Simulation summary

Y3PdZn2 (P4/mmm, #123) | r²SCAN | E above hull: 2 meV/atom | E_coh: 3.80 eV per atom | density of states at the Fermi energy: 0.62 per eV per atom | unrenormalized Sommerfeld coefficient γ0: 8.76 mJ/(mol K²) | calculated density: 6.30 g/cm3
VWAsP(010) surface (Pmn2_1, #31), 11.4 Å slab | PBEsol+DMFT | electronic specific-heat coefficient γ: 5.948 mJ/(mol K²)
W5Co (Cmmm), -2.25% uniaxial strain along [100] | PBEsol+DMFT | electronic specific-heat coefficient γ: 36.870 mJ/(mol K²)
Ta5Pd2 (I4/mmm, #139) | PBEsol+DMFT | electronic specific-heat coefficient γ: 13.454 mJ/(mol K²)